[DFT (r2SCAN)] La2Rh3AgAs4 (P-4m2): real part of the dielectric function at 633 nm = 1.2, ε_2 at 633 nm = 10
[DFT (r2SCAN)] nickel zinc phosphide Ni₃Zn₂P (R3̄m, #166): real part of the dielectric function at 633 nm = -6.5, ε_2 at 633 nm = 20
[DFT (r2SCAN)] Mn3Al5 (I4/mmm): real part of the dielectric function at 633 nm = 2.7, ε_2 at 633 nm = 28
[DFT (r2SCAN)] ordered Mg₁.₅Zn₀.₅Rh (Cmmm, #65): real part of the dielectric function at 633 nm = -9.4, ε_2 at 633 nm = 14
[DFT (r2SCAN)] intermetallic Ca₅Pd₂Ag (I4/mcm, #140): real part of the dielectric function at 633 nm = -9.8, ε_2 at 633 nm = 9.7
[DFT (r2SCAN)] Sc2NiPd (P4/mmm): real part of the dielectric function at 633 nm = -1.9, ε_2 at 633 nm = 8.1
[DFT (r2SCAN)] intermetallic Sc₄NiAu₃ (P4/mmm, #123): real part of the dielectric function at 633 nm = -1.7, ε_2 at 633 nm = 6.0
[DFT (r2SCAN)] intermetallic YCoGa₅ (P4/mmm, #123): real part of the dielectric function at 633 nm = 8.9, ε_2 at 633 nm = 24
[r²SCAN+rVV10] lanthanum gold selenide LaAuSe (P4/nmm, #129): real part of the dielectric function at 633 nm = 4.4, ε_2 at 633 nm = 4.4
[DFT (r2SCAN)] HfTiAuIn (P4mm): real part of the dielectric function at 633 nm = -0.28, ε_2 at 633 nm = 16
[DFT (r2SCAN)] Sr2Ru2Ga3 (C2/m): real part of the dielectric function at 633 nm = -4.2, ε_2 at 633 nm = 14
[DFT (r2SCAN)] Er₅Ge₃C (P6₃/mcm, #193): real part of the dielectric function at 633 nm = 6.7, ε_2 at 633 nm = 13